{"formula": "cesium cobalt oxide (Cs7Co7O16)", "sg": "P-4, #81", "xc": "r2SCAN+U", "cell volume (30 atoms) [Å³]": 585.6}
{"formula": "Hf5S2Se8", "sg": "P-3m1", "xc": "PBE+D3(BJ)", "cell volume (15 atoms) [Å³]": 355.3}
{"formula": "CuAlAsI", "sg": "R3m, #160", "xc": "PBE+D3", "cell volume (hexagonal axes) [Å³]": 284.5, "number of atoms in the cell": 12}
{"formula": "zirconium platinum selenide (ZrPtSe4)", "sg": "C2/m, #12", "xc": "rVV10", "cell volume (Z = 4) [Å³]": 594.6, "volume per atom [Å³]": 24.77}
{"formula": "Ga4P3Sb", "sg": "I-42m", "xc": "PET-OMat-S (machine-learned potential)", "cell volume [Å³]": 366.1, "number of formula units Z": 2}
{"formula": "Ni3Cu3Sn2", "sg": "Pm", "xc": "DFT (PBEsol)", "cell volume (8 atoms) [Å³]": 104.2, "volume per atom [Å³]": 13.02}
{"formula": "potassium lithium sulfide (KLiS)", "sg": "P63/mmc, #194", "xc": "DFT (PBEsol)", "cell volume [Å³]": 133.3, "number of formula units Z": 2}
{"formula": "HgGa4P4Se", "sg": "R3m, #160", "xc": "PET-MAD-S 1.6 (machine-learned potential)", "cell volume (hexagonal axes, 30 atoms) [Å³]": 650.2, "volume per atom [Å³]": 21.67}
{"formula": "La3Y intermetallic", "sg": "Cmmm, #65", "xc": "DFT (r2SCAN)", "cell volume [Å³]": 288.6, "number of formula units Z": 2}
{"formula": "Mg3PdAu8 intermetallic", "sg": "P-4m2, #115", "xc": "SevenNet-l3i5 (machine-learned potential)", "cell volume [Å³]": 235.5, "number of formula units Z": 1}
{"formula": "sodium lanthanum lead oxide (NaLaPb2O6)", "sg": "P4/mmm, #123", "xc": "DFT (PBEsol)", "cell volume (10 atoms) [Å³]": 149.3}
{"formula": "YAuSn intermetallic", "sg": "P63mc, #186", "xc": "hybrid DFT (HSE06)", "cell volume [Å³]": 140.4, "number of formula units Z": 2}
{"formula": "ytterbium silicide (YbSi)", "sg": "Cmcm, #63", "xc": "DFT (r2SCAN)", "cell volume (8 atoms) [Å³]": 183.2}
{"formula": "In3Ga5P5As3", "sg": "Pmm2, #25", "xc": "DFT (PBEsol)", "cell volume (16 atoms) [Å³]": 367.2}
{"formula": "Hf2Ga3", "sg": "Fdd2", "xc": "DFT (r2SCAN)", "cell volume (40 atoms) [Å³]": 694.8}
{"formula": "YPt7 intermetallic", "sg": "Fm-3m, #225", "xc": "PET-OMAD-S (machine-learned potential)", "cell volume (32 atoms) [Å³]": 505.8}
{"formula": "Sc2Ti2Ni7Pd5 intermetallic", "sg": "I-42m, #121", "xc": "DFT (r2SCAN)", "cell volume [Å³]": 427.7, "number of atoms in the cell": 32}
{"formula": "silver gold bromide (AgAuBr2)", "sg": "C2/m, #12", "xc": "vdW-DF-cx", "cell volume (8 atoms) [Å³]": 214.8}
{"formula": "lithium gadolinium nitride (Li3GdN2)", "sg": "Ia-3, #206", "xc": "DFT (r2SCAN)", "cell volume [Å³]": 1161, "number of formula units Z": 16}
{"formula": "TaNb2W4Ti intermetallic", "sg": "R-3m, #166", "xc": "DFT (r2SCAN)", "cell volume (hexagonal axes, 24 atoms) [Å³]": 398.1}
{"formula": "ZrSnTi2Te8", "sg": "C2/m", "xc": "r2SCAN+D3(BJ)", "cell volume [Å³]": 716.2, "number of atoms in the cell": 24, "volume per atom [Å³]": 29.84}
{"formula": "MnSn4 intermetallic", "sg": "Fmmm, #69", "xc": "MACE-MPA-0 (machine-learned potential)", "cell volume (20 atoms) [Å³]": 505.6, "volume per atom [Å³]": 25.28}
{"formula": "zinc-blende ZnS", "xc": "DFT (PBEsol)", "cell volume (Z = 4) [Å³]": 154.1, "volume per atom [Å³]": 19.26}
{"formula": "rock-salt CdTe", "sg": "Fm-3m", "xc": "optB88-vdW", "cell volume [Å³]": 229.6, "number of atoms in the cell": 8, "volume per atom [Å³]": 28.70}
{"formula": "strontium lanthanum nickel oxide (SrLaNiO4)", "sg": "I4mm, #107", "xc": "DFT (r2SCAN)", "cell volume (Z = 2) [Å³]": 180.7, "volume per atom [Å³]": 12.91}
{"formula": "HfNi2Al5", "sg": "I4/mmm", "xc": "DFT (PBEsol)", "cell volume [Å³]": 227.8, "number of formula units Z": 2}
{"formula": "V2MoMn", "sg": "F-43m", "xc": "DFT (r2SCAN)", "cell volume [Å³]": 207.8, "number of formula units Z": 4}
{"formula": "strontium nickel palladium oxide (SrNiPdO4)", "sg": "Imma, #74", "xc": "r2SCAN+U", "cell volume [Å³]": 364.0, "number of formula units Z": 4}
{"formula": "MoSSe", "sg": "P3m1, #156", "xc": "DFT (LDA)", "cell volume (Z = 3) [Å³]": 162.2}
{"formula": "Ag2PbGeCl6", "sg": "R3, #146", "xc": "DFT (PBEsol)", "cell volume (hexagonal axes, 30 atoms) [Å³]": 771.8, "volume per atom [Å³]": 25.73}
{"formula": "Ba2B10O17", "sg": "P-1", "xc": "DFT (r2SCAN)", "cell volume (Z = 2) [Å³]": 625.8}
{"formula": "CrCl2", "sg": "Pnnm", "xc": "r2SCANh", "cell volume [Å³]": 140.3, "number of atoms in the cell": 6}